Simulation summary

At the HISS level, Au3Si (Pmm2) shows a unit cell volume of 68.38 Å³, a number of atoms in the cell of 4 and a volume per atom of 17.10 Å³.
According to MACE-MPA-0+D3(BJ) (machine-learned potential), Sr3SnTi2O9 (Cmmm) has a unit cell volume of 375.2 Å³ and a number of formula units Z of 2.
According to GGA-PBEsol, intermetallic PdNi7 (R-3m) has a unit cell volume (hexagonal axes, 24 atoms) of 264.9 Å³ and a volume per atom of 11.04 Å³.
According to r²SCAN, HfAl2 (Fd-3m) has a unit cell volume of 410.6 Å³ and a number of formula units Z of 8.
At the r²SCAN level, B2S3 (P3_121) shows a unit cell volume (Z = 3) of 273.3 Å³ and a volume per atom of 18.22 Å³.
According to r²SCAN, intermetallic Mg3Y6Al2In (Immm) has a unit cell volume (24 atoms) of 612.1 Å³.
At the r²SCAN level, double perovskite MoO6Sr2Ti (Fm-3m) shows a unit cell volume of 491.6 Å³ and a number of formula units Z of 4.
According to DFT-LDA, indium gallium aluminum nitride (In2GaAl3N6) (P31m) has a unit cell volume of 143.6 Å³ and a number of formula units Z of 1.
At the rMS-RPBEl level, Ni2PSiY (Fmm2) shows a unit cell volume of 287.0 Å³ and a number of atoms in the cell of 20.
According to r²SCAN, boron carbide (B13C2) has a unit cell volume (hexagonal axes) of 333.9 Å³, a number of atoms in the cell of 45 and a volume per atom of 7.420 Å³.
According to EAM (force field), CoNiCu (I4mm) has a unit cell volume of 67.61 Å³ and a number of atoms in the cell of 6.
According to r²SCAN, intermetallic FeIr4Zn2Sn (P4/mmm) has a unit cell volume (8 atoms) of 114.8 Å³ and a volume per atom of 14.35 Å³.
At the GGA-PBEsol level, iron platinum arsenide (FePtAs6) (C2/m) shows a unit cell volume of 585.6 Å³ and a number of formula units Z of 4.
According to r²SCAN, Y3CdN (P4/mmm) has a unit cell volume of 111.9 Å³, a number of atoms in the cell of 5 and a volume per atom of 22.39 Å³.
According to r2SCANh, lithium lutetium sulfide (LiLuS2) (I4_1/amd) has a unit cell volume (16 atoms) of 310.9 Å³.
At the r2SCAN+rVV10 level, indium gallium aluminum antimonide (InGa2Al2Sb5) (C2) shows a unit cell volume of 597.4 Å³, a number of formula units Z of 2 and a volume per atom of 29.87 Å³.
At the r²SCAN level, yttrium magnesium sulfide (Y4MgS7) (Cm) shows a unit cell volume (Z = 2) of 530.6 Å³.
According to r2SCAN+rVV10, cesium lanthanum samarium sulfide (Cs3LaSm2S6) (C2/m) has a unit cell volume of 737.3 Å³ and a number of formula units Z of 2.
At the GGA-PBE level, Hf3N8Si3 (P-6) (remark: doubtful) shows a unit cell volume of 193.5 Å³ and a number of formula units Z of 1.
At the r2SCAN+D4 level, MgCd4S5 (I-4) shows a unit cell volume of 490.5 Å³ and a number of formula units Z of 2.
At the r²SCAN level, intermetallic AuHgIn (R-3m) shows a unit cell volume (hexagonal axes) of 426.8 Å³ and a number of formula units Z of 6.
At the r2SCAN+rVV10 level, sodium niobium nitride (NaNbN2) (Cm) shows a unit cell volume of 95.52 Å³ and a number of atoms in the cell of 8.
According to PET-OMat-S (machine-learned potential), AlBN2 (R3m) has a unit cell volume (hexagonal axes) of 198.9 Å³ and a number of formula units Z of 6.
At the GGA-PBE level, Sr2CaWO6 (P21/c) shows a unit cell volume of 283.8 Å³ and a number of formula units Z of 2.